{"formula": "CeCuZnP₂", "sg": "#156", "xc": "r²SCAN", "remark": "other calculations of this phase find no net moment", "net magnetic moment [μB/formula unit]": 0.95}
{"formula": "DyPt2Ga2", "sg": "P4/nmm", "xc": "r²SCAN", "remark": "4f moments left out", "net magnetic moment [μB/formula unit]": 0.00}
{"formula": "AlTiSbO6", "sg": "P42nm", "xc": "r²SCAN", "net magnetic moment [μB/formula unit]": 0.00}
{"formula": "Mg₂VN₃", "sg": "#15", "xc": "r²SCAN", "net magnetic moment [μB/formula unit]": 0.00}
{"formula": "Rb₂VO₃", "sg": "#63", "xc": "r2SCAN+rVV10", "remark": "the magnetic order is undecided", "net magnetic moment [μB/formula unit]": 1.00}
{"formula": "Y₁₄ScMg", "sg": "#38", "xc": "r²SCAN", "net magnetic moment [μB/formula unit]": 0.00}
{"formula": "NiPd₂", "sg": "#62", "xc": "r²SCAN", "net magnetic moment [μB/formula unit]": 1.63}
{"formula": "C14 Mo₂Co₃Si", "xc": "r²SCAN", "net magnetic moment [μB/formula unit]": 0.69}